DFT results

Compound	Space group	Case	Functional	Remark	Work function [eV]
hexagonal Pr5Sn3	P63/mcm, no. 193	(10-11) face, Sn termination above a half layer of Pr and Pr	r²SCAN	-	3.45
tetragonal CeRh2Sn2	P4/nmm, no. 129	(100) face, 4.4 Å thick	GGA-PBEsol	-	3.88
Y5BiTe5	C2/m	(101) surface, ending in Y5BiTe5 over Y5BiTe5	r²SCAN+rVV10	-	3.45
hexagonal CaMg3	P63/mmc, no. 194	(10-11) face, 11.8 Å thick	r²SCAN	-	3.52
hexagonal DyCuPb	P63mc, no. 186	(10-10) face, a half layer of Dy termination above CuPb	r²SCAN	-	2.63
tetragonal MgSc3Ru2	P4/mmm, no. 123	(110) face, 6.8 Å thick	HSE06	-	3.81
Magnéli phase V5O9	P-1, no. 2	(10-1) face, O termination above O, O and 2 V	r²SCAN	-	4.91
tetragonal Y2Pd2In	P4/mbm, no. 127	(100) face, In termination above Pd	r²SCAN	-	4.12
Ca3Pd2Au	-	slab model of the (110) surface, ~7 Å thick	WC	-	3.17
PtAu3	-	(11-20) film, about 7 Å thick ({110} on the underlying cubic axes), with Pd for the outermost Au	vdW-DF3-opt1	-	5.00
cubic dizirconium carbide	-	(111) face, a half layer of C termination above 4 Zr	r²SCAN	-	4.53
orthorhombic SrAuGa	Pnma, no. 62	(210) face	r²SCAN	-	2.97
Fe3SnGe	-	slab model of the (10-11) surface, thickness ≈ 8 Å, indices referred to the ordered cell, Co substituted for the outermost Fe	HSE06	doubtful	4.68
rhombohedral V7W	R-3m, no. 166	(0001) face	r²SCAN	-	3.74
B2 ScPt	Pm-3m, no. 221	(111) face, Pt termination above Sc	r²SCAN	-	4.27
tetragonal BaCu4S4	I4/m, no. 87	(211) face	r²SCAN	-	4.62